Q: What does r2SCAN+D3(BJ)-ATM give for BeRb$_2$Cs$_2$AsP [R3m, No. 160] ((0001) in-plane biaxial strain of +2.25%, no out-of-plane cell relaxation) (remark: doubtful)?
A: The average high-frequency dielectric constant is 4.333 and the long-wavelength refractive index n$_∞$ averaged over polarisation directions is 2.082.

Task: estimate the r2SCAN meta-GGA result for Zr$_2$Hf$_2$C$_3$ [C2/m, No. 12].
Answer: DOS at E$_F$ 0.30 per eV per atom

Q: What does r2SCAN+SOC give for Zn substituting for Al (next to 1 As, 1 Ga and 2 P) in Ga5Al3P5As3 [P1] (1 in 6) (remark: doubtful: it includes the strain energy of another functional's geometry)?
A: The substitution energy E$_{sub}$ is 0.97 eV.

Q: What does SevenNet-l3i5 (machine-learned potential) give for CoCuV$_6$ [Pm$\bar{3}$, No. 200]?
A: The bulk modulus B is 193 GPa.

Task: estimate the r2SCAN meta-GGA result for NiFeBaP$_2$ [I$\bar{4}$m2, No. 119].
Answer: d ln M/d ln V 1.05 and B 75.5 GPa

Q: What does r2SCAN meta-GGA give for Sn$_2$La$_5$As [I4/mcm, No. 140]?
A: The DOS at E$_F$ is 0.82 per eV per atom.

Task: estimate the r2SCAN meta-GGA result for Ba4ZrN4 [P-1].
Answer: net magnetic moment μ 0.00 μ_B/atom

Q: What does r2SCAN+rVV10 give for MnRbP$_2$S$_7$ [C2, No. 5]?
A: The Rb 4p orbital occupancy per atom is 6.0, the occupied Rb 4p band centre relative to E$_F$ is -10.88 eV, the Mn 3d orbital occupancy per atom is 5.3, the occupied Mn 3d band centre relative to E$_F$ is -3.43 eV, the P 3p orbital occupancy per atom is 2.8 and the S 3p orbital occupancy per atom is 4.6.

Q: What does r2SCAN meta-GGA give for HfAgAuZn [F-43m]?
A: The CIE 1976 lightness is 71, the a* coordinate in CIELAB color space is 11, the yellowness (b*) is 2 and the CIELAB chroma is 11.

Q: What does r2SCAN meta-GGA give for Ga$_5$P$_3$Se$_2$S [Pmm2, No. 25]?
A: The valence-band separation E$_{v1}$ − E$_{v2}$ is 0.23 eV.

Q: What does r2SCAN meta-GGA give for CaRhIn2 [Cmcm]?
A: The formation enthalpy is -0.63 eV per atom.

Task: estimate the r2SCAN+rVV10 and r2SCAN result for VLiRb$_2$S$_4$ [Fddd, No. 70].
Answer: electron Fröhlich parameter α$_e$ 3.95, electron-polaron binding energy E$_b$ 88 meV, electron polaron effective mass 4.4 mₑ and mean polar LO phonon energy 21 meV

Task: estimate the r2SCAN meta-GGA result for Mg$_2$Sr$_3$BaSb$_2$As$_2$ [Cm, No. 8] (remark: doubtful).
Answer: total (electronic + ionic) dielectric constant 14.6

Task: estimate the r2SCAN meta-GGA result for Fe$_{72}$B$_{23}$Al$_5$ amorphous alloy (remark: a learned potential made the glass).
Answer: mass density (ρ) 7.020 g cm⁻³, mean coordination number ⟨r⟩ 12.11, avg. bond length 2.460 Å and formation energy per atom (E$_{form}$) -0.018 eV per atom

Task: estimate the r2SCAN meta-GGA result for ZnHgP$_2$O$_7$ [C2, No. 5].
Answer: mean atoms-in-molecules (AIM) charge on Hg 1.24 e, mean atoms-in-molecules (AIM) charge on Zn 1.50 e, mean atoms-in-molecules (AIM) charge on P 3.88 e and mean atoms-in-molecules (AIM) charge on O -1.50 e

Q: What does r2SCAN + SOC give for hole-type charge carriers in Al$_2$SbAs [P$\bar{4}$m2, No. 115] (remark: The undoped crystal's own electrons and holes change the coefficient by 10 μV/K or more up to 10¹⁸ per cm³ at 900 K, and the second set's often at heavier doping and lower temperature too. Those values hang on the gap, and on giving electrons and holes the same relaxation time. r2SCAN usually makes a gap too narrow. HSE06 gives these bands a gap of 1.14 eV)?
A: The maximum power factor per unit relaxation time (PF/τ) at 300 K is 6.8 ×10¹⁰ W/(m K² s), the maximum power factor per unit relaxation time (PF/τ) at 600 K is 26 ×10¹⁰ W/(m K² s) and the maximum power factor per unit relaxation time (PF/τ) at 900 K is 58 ×10¹⁰ W/(m K² s).

Q: What does r2SCAN meta-GGA give for AlLiNa$_2$As$_2$ [Cmce, No. 64]?
A: The shortest Al–As distance is 2.49 Å, the shortest Li–As distance is 2.59 Å and the shortest Na–As distance is 3.01 Å.

Task: estimate the vdW-DF-C09 result for SnTi$_3$ [Cmcm, No. 63].
Answer: N(E) within ~0.4 eV of E$_F$ 1.155 states/eV per atom

Q: What does DFT-LDA give for the (010) surface of Bi$_2$CaO$_4$ [Fdd2, No. 43] (d$_{slab}$ = 8.9 Å)?
A: The calculated minimum direct band gap is 2.142 eV.

Task: estimate the r2SCAN meta-GGA result for Ag$_2$GeTeO$_6$ [P$\bar{3}$1c, No. 163] (300 K).
Answer: κ$_L$ along a 2.7 W/m·K, κ$_L$ along b 2.7 W/m·K and lattice part of the thermal conductivity along c 1.0 W/m·K

Q: What does r2SCAN + SOC give for ZnAg$_2$SiO$_4$ [Pc, No. 7] (remark: The undoped crystal's own electrons and holes change the coefficient by 10 μV/K or more up to 10¹⁹ per cm³ at 900 K, and the second set's often at heavier doping and lower temperature too. Those values, of which some even have their sign reversed, hang on the gap, and on giving electrons and holes the same relaxation time. r2SCAN usually makes a gap too narrow. HSE06 gives these bands a gap of 2.18 eV; The holes are so heavy that they may hop rather than move in bands, which the calculation assumes)?
A: The thermoelectric power of the undoped crystal at 600 K with density-of-states scattering is -774 μV K⁻¹ and the thermoelectric power of the undoped crystal at 900 K with density-of-states scattering is -499 μV K⁻¹.

Task: estimate the r2SCAN+rVV10 result for Ga$_2$PtBa$_8$ [C2/m, No. 12].
Answer: bulk modulus B 12 GPa

Q: What does r2SCAN+rVV10 give for CaIrRuGe2 [I-4m2]?
A: The calculated energy band gap is 0.00 eV.

Task: estimate the r2SCAN+rVV10, against HSE06's band edges result for a Ni substitutional on In (NiIn) in InCdPS [R3m, No. 160].
Answer: acceptor charge transition level referenced to the VBM 0.82 eV, min(E$_T$ − E$_V$, E$_C$ − E$_T$) for the deepest defect level 0.76 eV, defect-related photoluminescence (PL) peak energy 0.61 eV and classical capture barrier 0.43 eV

Task: estimate the HSEsol result for the (001) surface of BiF$_2$Cl [Cmcm, No. 63] (d$_{slab}$ = 3.6 Å).
Answer: surface ionization energy 8.98 eV

Task: estimate the r2SCAN+rVV10 result for AgSe$_2$Br [P2$_1$/c, No. 14].
Answer: mean atoms-in-molecules (AIM) charge on Ag 0.43 e, mean atoms-in-molecules (AIM) charge on Se 0.04 e and mean atoms-in-molecules (AIM) charge on Br -0.51 e

Task: estimate the r2SCAN meta-GGA result for Sn3Ge3N8 [Imm2] (remark: doubtful: two programs disagree under PBEsol).
Answer: formation enthalpy 0.10 eV per atom

Q: What does r2SCAN meta-GGA give for Nb5RuPt4 [P4/mmm]?
A: The CIE 1976 lightness is 83, the a* coordinate in CIELAB color space is -1, the yellowness (b*) is 6 and the CIELAB chroma is 6.

Task: estimate the r2SCAN+rVV10 result for ZnMoO$_4$ (zinc molybdate) [C2/c, No. 15].
Answer: single-crystal elastic constant C44 34.1 GPa, single-crystal elastic constant C55 66.0 GPa, single-crystal elastic constant C66 22.6 GPa, single-crystal elastic constant C15 -3.2 GPa, single-crystal elastic constant C25 3.6 GPa and single-crystal elastic constant C35 -5.6 GPa

Task: estimate the r2SCAN meta-GGA result for ZnNi$_3$Mn$_2$ [P4/mmm, No. 123].
Answer: volume-normalized absorption cross section of a small nanosphere in water (400–700 nm) 19 μm²/μm³ and volume-normalized absorption cross section of a small nanosphere in water (700–1350 nm) 7.2 μm²/μm³

Task: estimate the r2SCAN+U result for Ni2GaO4 [Fd-3m].
Answer: imaginary dielectric function ε$_2$ (interband only) at 3 eV 1.1 and imaginary dielectric function ε$_2$ (interband only) at 5 eV 3.4

Task: estimate the r2SCAN meta-GGA result for NbTi$_3$C$_2$As$_2$ [P3m1, No. 156].
Answer: single-crystal elastic constant C11 267 GPa, single-crystal elastic constant C12 141 GPa, single-crystal elastic constant C13 140 GPa, single-crystal elastic constant C33 329 GPa, single-crystal elastic constant C44 167 GPa and single-crystal elastic constant C14 -7.3 GPa